compound, symmetry, method, result
orthorhombic CrCuO4, #74, r2SCAN+rVV10, stiffness coefficient c44 12.2 GPa; stiffness coefficient c55 43.3 GPa; stiffness coefficient c66 35.3 GPa
hexagonal Mn3CoO8, #186, r2SCAN+U, stiffness coefficient c11 313 GPa; stiffness coefficient c12 107 GPa; stiffness coefficient c13 92.5 GPa; stiffness coefficient c33 230 GPa; stiffness coefficient c44 83.1 GPa
rhombohedral ordered Sr0.5Ca0.5In2O4, #160, DFT-r2SCAN, stiffness coefficient c11 188 GPa; stiffness coefficient c12 107 GPa; stiffness coefficient c13 93.6 GPa; stiffness coefficient c33 187 GPa; stiffness coefficient c44 28.4 GPa; stiffness coefficient c14 11.9 GPa
hexagonal AlNi2Si, #194, DFT-r2SCAN, stiffness coefficient c11 349 GPa; stiffness coefficient c12 127 GPa; stiffness coefficient c13 107 GPa; stiffness coefficient c33 274 GPa; stiffness coefficient c44 84.1 GPa
tetragonal FeMn4Nb5, #123, DFT-r2SCAN, stiffness coefficient c11 413 GPa; stiffness coefficient c12 122 GPa; stiffness coefficient c13 133 GPa; stiffness coefficient c33 370 GPa; stiffness coefficient c44 75.0 GPa; stiffness coefficient c66 69.4 GPa
NH4HCO3, Pccn, r2SCAN+rVV10, stiffness coefficient c44 5.2 GPa; stiffness coefficient c55 1.6 GPa; stiffness coefficient c66 16.4 GPa
tetragonal InPd2Sc2, #127, DFT-r2SCAN, stiffness coefficient c11 168 GPa; stiffness coefficient c12 87.6 GPa; stiffness coefficient c13 81.9 GPa; stiffness coefficient c33 142 GPa; stiffness coefficient c44 43.1 GPa; stiffness coefficient c66 43.7 GPa
Mg4In2Ga5, P2/m, DFT-r2SCAN, stiffness coefficient c11 61.3 GPa; stiffness coefficient c12 41.2 GPa; stiffness coefficient c13 53.9 GPa; stiffness coefficient c22 61.7 GPa; stiffness coefficient c23 51.4 GPa; stiffness coefficient c33 53.3 GPa
orthorhombic WFe2O6, #58, r2SCAN+U, stiffness coefficient c44 85.8 GPa; stiffness coefficient c55 65.4 GPa; stiffness coefficient c66 62.2 GPa
triclinic C11H24BrNO2, #2, r2SCAN+rVV10, stiffness coefficient c11 20.0 GPa; stiffness coefficient c12 12.5 GPa; stiffness coefficient c13 7.1 GPa; stiffness coefficient c22 18.5 GPa; stiffness coefficient c23 5.4 GPa; stiffness coefficient c33 20.9 GPa
triclinic CsSbBrF3, #2, DFT-r2SCAN, stiffness coefficient c24 0.3 GPa; stiffness coefficient c25 -0.5 GPa; stiffness coefficient c26 0.3 GPa; stiffness coefficient c34 -1.8 GPa; stiffness coefficient c35 -0.8 GPa; stiffness coefficient c36 -1.0 GPa
monoclinic Ir2Sr2Si, #15, DFT-r2SCAN, stiffness coefficient c44 34.1 GPa; stiffness coefficient c55 44.7 GPa; stiffness coefficient c66 43.2 GPa; stiffness coefficient c15 -12.6 GPa; stiffness coefficient c25 -1.3 GPa; stiffness coefficient c35 -7.4 GPa
Sc8RuIr2, C2/m, DFT-r2SCAN, stiffness coefficient c46 4.3 GPa
ScNiAs, F-43m, DFT-r2SCAN, stiffness coefficient c11 222 GPa; stiffness coefficient c12 79.7 GPa; stiffness coefficient c44 78.7 GPa
CaNb(BO3)2, R-3, DFT-r2SCAN, stiffness coefficient c15 -9.0 GPa
triclinic C10H8BrNO2, #2, r2SCAN+rVV10, stiffness coefficient c11 14.1 GPa; stiffness coefficient c12 12.8 GPa; stiffness coefficient c13 12.7 GPa; stiffness coefficient c22 34.5 GPa; stiffness coefficient c23 8.1 GPa; stiffness coefficient c33 16.2 GPa
orthorhombic Pt2Y2Si3, #63, DFT-r2SCAN, stiffness coefficient c44 87.2 GPa; stiffness coefficient c55 76.3 GPa; stiffness coefficient c66 79.5 GPa
trigonal PdCaSeO6, #149, DFT-r2SCAN, stiffness coefficient c11 272 GPa; stiffness coefficient c12 124 GPa; stiffness coefficient c13 65.0 GPa; stiffness coefficient c33 135 GPa; stiffness coefficient c44 49.7 GPa; stiffness coefficient c15 -12.0 GPa
Zn2SiF8, C2/m, DFT-r2SCAN, stiffness coefficient c11 160 GPa; stiffness coefficient c12 39.1 GPa; stiffness coefficient c13 64.2 GPa; stiffness coefficient c22 210 GPa; stiffness coefficient c23 32.7 GPa; stiffness coefficient c33 148 GPa
monoclinic Sn2PdSr2O8, #12, DFT-r2SCAN, stiffness coefficient c46 -5.1 GPa
La6RhSe3S2, C2/m, r2SCAN+rVV10, stiffness coefficient c46 -9.9 GPa
tetragonal InMg2AgSe4, #121, r2SCAN+rVV10 and r2SCAN, stiffness coefficient c11 64.4 GPa; stiffness coefficient c12 47.5 GPa; stiffness coefficient c13 46.4 GPa; stiffness coefficient c33 60.4 GPa; stiffness coefficient c44 21.1 GPa; stiffness coefficient c66 21.9 GPa
orthorhombic Cu5Pt6Si, #65, DFT-r2SCAN, stiffness coefficient c11 303 GPa; stiffness coefficient c12 165 GPa; stiffness coefficient c13 204 GPa; stiffness coefficient c22 302 GPa; stiffness coefficient c23 196 GPa; stiffness coefficient c33 235 GPa
monazite NdPO4, -, DFT-r2SCAN, stiffness coefficient c11 271 GPa; stiffness coefficient c12 73.2 GPa; stiffness coefficient c13 76.7 GPa; stiffness coefficient c22 235 GPa; stiffness coefficient c23 76.3 GPa; stiffness coefficient c33 202 GPa